r2SCAN gives Ca2Pt4AgSb3 [P-4m2] a Drude plasma energy ħΩ_p of 4.37 eV, a root-mean-square Fermi velocity of 6.45 ×10⁵ m/s, a bulk resistivity × electron mean free path of 17.2 ×10⁻¹⁶ Ω m², a minimum unscreened plasma frequency of 3.65 eV, a maximum Drude plasma frequency of 4.70 eV and a ρλ along the most favorable axis of 14.7 ×10⁻¹⁶ Ω m².
r2SCAN predicts that Na2MgTeS4 [Imma] has a 5s-projected electron count per Te site in the occupied bands of 2.0, a VBM-referenced center of mass of the occupied Te 5s partial DOS of -11.24 eV, a 5p-projected electron count per Te site in the occupied bands of 2.9, a 3p-projected electron count per S site in the occupied bands of 5.0 and a VBM-referenced center of mass of the occupied S 3p partial DOS of -2.22 eV.
r2SCAN predicts that Ca3SiO [Pm-3m] has a 3p-projected electron count per Si site in the occupied bands of 4.4, a VBM-referenced center of mass of the occupied Si 3p partial DOS of -1.56 eV, a 2p-projected electron count per O site in the occupied bands of 5.4 and a VBM-referenced center of mass of the occupied O 2p partial DOS of -5.15 eV.
r2SCAN+U gives Sr4MoO6 [C2/c] (remark: without LO-TO splitting) a highest phonon wavenumber at q = 0 (without LO–TO splitting) of 609 cm-1.
HSE06+SOC predicts that p-type conduction in ordered Mg0.125Zn0.875Se [F-43m] has a thermopower at room temperature for a doping level of 1e+18 cm⁻³ of 507 μV K⁻¹, a thermopower at room temperature for a doping level of 1e+19 cm⁻³ of 311 μV K⁻¹, a thermopower at room temperature for a doping level of 1e+20 cm⁻³ of 136 μV K⁻¹ and a thermopower at room temperature for a doping level of 1e+21 cm⁻³ of 47 μV K⁻¹.
r2SCAN predicts that La2Cu3GaGe4 [P-4m2] has a resistivity × MFP, worst axis of 80.5 ×10⁻¹⁶ Ω m².
r2SCAN predicts that Sr2Pd2Ga [Immm] has a bare Drude plasma energy of 3.87 eV, a smallest eigenvalue of the unscreened plasma frequency tensor of 1.75 eV, a first (lowest) plasmon energy of 7.14 eV, a plasmonic quality factor −ε_1/ε_2 at 633 nm of 0.68, a fraction of incident sunlight absorbed by an opaque specimen of 39 % and a fraction of daylight transmitted by a 10-nm-thick film of 45 %.
r2SCAN+U gives BaMn(AsO4)2 [C2/m] a magnetic moment of 0.0 Bohr magnetons per atom.
HSE06 gives the (010) face of Cu2CdGeSeS3 [Cm] (half a plane of CuS termination above CuS, from the bulk band edges) a surface ionisation energy of 6.1 eV.
r2SCAN predicts that Rh3AuB [R-3m] has a zz component of the Rh electric-field-gradient tensor in its principal axis system of -1.48 ×10²¹ V/m², a zz component of the B electric-field-gradient tensor in its principal axis system of -0.47 ×10²¹ V/m², a η of the EFG at B of 0.00, an abs(C_Q) for B of 0.463 MHz and a highest B NQR frequency of 0.231 MHz.
r2SCAN+rVV10 predicts that non-crystalline Si–Mg–O (25.4 at.% Si, 11.9 at.% Mg and 62.7 at.% O) (remark: a learned potential made the glass) has a specific mass of 2.53 g/cc.
r2SCAN gives ScInO [R-3m] a volumetric mass density of 5.51 g/cc, a decomposition energy ΔE_d (compound minus competing phases) of 102 meV per atom and a density of states at the Fermi level of 0.44 per eV per atom.
r2SCAN+rVV10 gives BiNb3Te3 [P63/m] a N(E_F) with SOC of 0.33 per eV per atom.
r2SCAN+rVV10 predicts that Rb2Hg2PdBr2Cl6 [C2/m] has an abs(C_Q) for Br of 343 MHz and a highest Br NQR frequency of 172 MHz.
r2SCAN+rVV10 gives face-centered cubic Rh(111) covered by rhombohedral AlF3(10-14) (remark: an idealized interface; this method failed its lab check) an inverse interface capacitance with both electronic and lattice screening of -7.3 m²/F and an added EOT (electronic + ionic response) of -2.5 Å.
r2SCAN+rVV10 gives double perovskite Sr2CaMoO6 a compression modulus of 130 GPa.